{"compound": "Zr3NiPt2ZnGa2", "space_group": "#38", "method": "r2SCAN", "zinc 3d occupation number per atom": 9.9, "DOS-weighted average of E − E_F over occupied Zn 3d states [eV]": -7.18, "gallium 4s occupation number per atom": 1.2, "DOS-weighted average of E − E_F over occupied Ga 4s states [eV]": -6.85, "gallium 4p occupation number per atom": 2.5, "DOS-weighted average of E − E_F over occupied Ga 4p states [eV]": -3.04}
{"compound": "YIrB4", "space_group": "#55", "method": "r2SCAN", "average Bader volume of Y [Å^3]": 12.4, "average Bader volume of Ir [Å^3]": 16.1, "average Bader volume of B [Å^3]": 8.3}
{"compound": "TaIrZn2", "space_group": "#59", "method": "r2SCAN", "Zn NQCC (absolute value) [MHz]": 19.7, "Zn NQR frequency ν_NQR (highest line) [MHz]": 5.59}
{"compound": "LaCeGeSi", "space_group": "#38", "method": "r2SCAN", "average Bader volume of La [Å^3]": 24.0, "average Bader volume of Ce [Å^3]": 24.6, "average Bader volume of Ge [Å^3]": 27.3, "average Bader volume of Si [Å^3]": 26.6}
{"compound": "Zn3SnSe4", "space_group": "I-42m", "method": "HSE06", "lowest optical phonon frequency at Γ (imaginary shown as negative) [cm-1]": 43.38}
{"compound": "UCr2", "space_group": "#227", "method": "HSE06", "calculated band gap [eV]": 0.00}
{"compound": "CrCo2Rh9", "space_group": "#123", "method": "r2SCAN", "N_3d(E_F) of Cr in states/(eV·Cr atom)": 0.71, "N_3d(E_F) of Co in states/(eV·Co atom)": 0.95, "N_4d(E_F) of Rh in states/(eV·Rh atom)": 0.79}
{"compound": "LaCoAl4", "space_group": "#63", "method": "r2SCAN", "distance between the nearest cobalt and aluminum atoms [Å]": 2.29, "nearest-neighbour Al–Al distance [Å]": 2.57, "distance between the nearest lanthanum and aluminum atoms [Å]": 3.16}
{"compound": "RbMg(CO3)F", "space_group": "P-62m", "method": "r2SCAN", "effective mass of electrons [m_e]": 0.57}
{"compound": "ordered Mg0.5Hg0.5Te", "space_group": "#122", "method": "HSE06", "minimum direct CB1–CB2 splitting near the CBM (HSE06, up to 5 eV) [eV]": 1.23}
{"compound": "vacancy-ordered double perovskite Cs2PtBr6", "system": "evaluated at temperature T = 300 K", "method": "r²SCAN+rVV10", "100 × F_cubic/F_harmonic at classical thermal displacements": 22, "percentage share of four-phonon interactions in the scattering of heat-conducting phonons": 14, "percentage contribution of tunneling to thermal conductivity": 11}
{"compound": "BaNb2O6", "space_group": "#12", "method": "r2SCAN", "⟨d⟩ from the Ba site to its 6 NNs [Å]": 2.667}
{"compound": "Li3PuS4", "space_group": "#13", "method": "r2SCAN", "E_hull [meV atom⁻¹]": 88, "E_coh [eV atom⁻¹]": 3.93, "ρ [g cm⁻³]": 4.32, "formation enthalpy with spin-orbit coupling [eV atom⁻¹]": -1.487}
{"compound": "Fe5Si", "space_group": "#65", "method": "r2SCAN", "lightness in the CIE L*a*b* color space": 80, "CIE 1976 a* coordinate": 1, "b*": 7, "chroma in the CIE L*a*b* colour space": 7}
{"compound": "K3SeF", "space_group": "#221", "method": "PBEsol+D3(BJ)", "direction-averaged hole mass m_h (harmonic mean) [m_e]": 0.761, "VRH shear modulus G [GPa]": 18.39, "polycrystalline Young's modulus (Hill) [GPa]": 45.65, "C11 [GPa]": 67.55, "C12 [GPa]": 10.31}
{"compound": "BiMnSe3", "space_group": "#11", "method": "r²SCAN+rVV10", "mean on-site force constant Φ_ii of Bi [N/m]": 84, "mean on-site force constant Φ_ii of Mn [N/m]": 102, "mean on-site force constant Φ_ii of Se [N/m]": 76}
{"compound": "Sc7Sb", "space_group": "Fm-3m", "method": "r2SCAN", "unscreened Drude ħω_p [eV]": 2.39, "lowest-energy plasmon [eV]": 13.71, "quasi-static Q_LSPR (−ε_1/ε_2) at 633 nm": 0.20, "solar absorptance α_s (opaque) [%]": 43, "fraction of daylight transmitted by a 10-nm-thick film [%]": 31, "mean imaginary part of the interband dielectric function from 800 to 2500 nm": 37}
{"compound": "In3AuAl3Ge2", "space_group": "P-62m", "system": "-1.2% biaxial strain in the (10-10) plane", "method": "HSE06", "mean atomic volume [Å³/atom]": 19.9}
{"compound": "PbSe2", "space_group": "#205", "method": "r²SCAN+rVV10", "lead 6s occupation number per atom": 1.9, "occupied Pb 6s band center relative to the valence band maximum [eV]": -8.14, "lead 6p occupation number per atom": 1.7, "selenium 4p occupation number per atom": 4.3, "occupied Se 4p band center relative to the valence band maximum [eV]": -3.61}
{"compound": "CaPd4CuSn2", "space_group": "#166", "method": "r2SCAN", "free-carrier plasma frequency [eV]": 5.89, "Fermi velocity v_F (rms) [×10⁵ m/s]": 7.76, "electrical resistivity times electron MFP [×10⁻¹⁶ Ω m²]": 11.4, "ħω_p,min [eV]": 4.66, "maximum plasma frequency [eV]": 6.41, "electrical resistivity times electron mean free path (ρ·λ) for transport along the best axis [×10⁻¹⁶ Ω m²]": 9.83}
{"compound": "Er(SeO3)F", "space_group": "P21/c", "system": "at 300 K", "method": "r2SCAN", "100 × F_cubic/F_harmonic at classical thermal displacements": 15, "percentage share of four-phonon interactions in the scattering of heat-conducting phonons": 6, "percentage contribution of tunneling to thermal conductivity": 10}
{"compound": "tetragonal AgTaO3", "method": "r2SCAN", "average Bader volume of Ag [Å^3]": 16.6, "average Bader volume of Ta [Å^3]": 8.8, "average Bader volume of O [Å^3]": 11.8}
{"compound": "Sr3Nb4O12", "space_group": "Im-3", "method": "HSE06", "HSE06 bulk modulus [GPa]": 190, "G_HSE06 [GPa]": 108, "Young's modulus calculated with HSE06 [GPa]": 273}
{"compound": "TiCoCuZn", "space_group": "#216", "method": "PET-OMat-S (machine-learned potential)", "lowest optical phonon frequency at Γ (imaginary shown as negative) [cm-1]": 138.7}
{"compound": "Ba3V(BO3)3", "space_group": "R-3", "method": "r²SCAN+U", "EFG V_zz (Ba) [×10²¹ V/m²]": -11.0, "Ba-site field-gradient asymmetry parameter": 0.41, "Ba NQCC (absolute value) [MHz]": 62.5, "Ba NQR frequency ν_NQR (highest line) [MHz]": 32.1, "EFG V_zz (B) [×10²¹ V/m²]": 2.69, "B-site field-gradient asymmetry parameter": 0.14}
{"compound": "Sr2Ru3O10 (100) [C2/m] on a MoP (0001) [P-6m2] substrate", "method": "r²SCAN+rVV10", "ideal work of separation [J/m^2]": 2.81, "shortest interfacial contact distance [Å]": 1.78, "work function of the film minus that of the substrate [eV]": -0.21}
{"compound": "Sr2Sn", "space_group": "Pnma", "method": "r²SCAN+SOC", "remark": "The undoped crystal's own electrons and holes change the coefficient by 10 μV/K or more up to 10¹⁸ per cm³ at 600 K and up to 10¹⁹ at 900 K, and the second set's often at heavier doping and lower temperature too. Those values, of which some even have their sign reversed, hang on the gap, and on giving electrons and holes the same relaxation time. r2SCAN usually makes a gap too narrow. HSE06 gives these bands a gap of 0.57 eV", "intrinsic electrical conductivity divided by the relaxation time at room temperature [×10¹⁸ per Ω m s]": 0.00011, "intrinsic electrical conductivity divided by the relaxation time at 600 K [×10¹⁸ per Ω m s]": 0.036, "intrinsic electrical conductivity divided by the relaxation time at 900 K [×10¹⁸ per Ω m s]": 0.34}
{"compound": "SrAl12O19", "space_group": "P63mc", "method": "r2SCAN", "E_hull [meV atom⁻¹]": 0.0, "E_coh [eV atom⁻¹]": 6.41, "ρ [g cm⁻³]": 4.02}
{"compound": "ZrIrZn2", "space_group": "Pmmn", "method": "r2SCAN", "worst-axis resistivity scaling figure of merit ρ_0 × λ [×10⁻¹⁶ Ω m²]": 15.9}
{"compound": "Sc5MnRh6", "space_group": "Immm", "method": "r²SCAN+SOC", "spin-only magnetisation [T]": 0.28}
{"compound": "Pt (111) on top of scheelite-structured SrMoO4 (001)", "method": "r²SCAN+rVV10", "remark": "this method failed a lab check: a work of adhesion's change between two substrates", "ideal work of separation [J/m^2]": 0.73, "W_ad (capped at 2γ_metal) [J/m^2]": 0.73, "contact angle (CA) [°]": 131}
{"compound": "NaScSnBr6", "space_group": "#163", "method": "r²SCAN+rVV10", "distance between the nearest scandium and bromine atoms [Å]": 2.66, "distance between the nearest sodium and bromine atoms [Å]": 2.88, "distance between the nearest tin and bromine atoms [Å]": 2.97}